At the HSE06 level, Cd2Sb2AsI in C2/c shows a calculated least direct gap of 1.39 eV. According to r²SCAN with spin–orbit coupling, holes in orthorhombic Ag2GeS3 in Imm2, No. 44 (remark: The undoped crystal's own electrons and holes change the coefficient by 10 μV/K or more up to 10¹⁹ per cm³ at 300 K, up to 10²⁰ at 600 K and up to 10²⁰ at 900 K, and the second set's often at heavier doping and lower temperature too. Those values, of which some even have their sign reversed, hang on the gap, and on giving electrons and holes the same relaxation time. r2SCAN usually makes a gap too narrow. HSE06 gives these bands a gap of 0.80 eV) has a Seebeck coefficient at 900 K (doping 1e+18 per cm³) of -108 μV/K, a Seebeck coefficient at 900 K (doping 1e+19 per cm³) of -74 μV/K, a Seebeck coefficient at 900 K (doping 1e+20 per cm³) of 177 μV/K and a Seebeck coefficient at 900 K (doping 1e+21 per cm³) of 97 μV/K.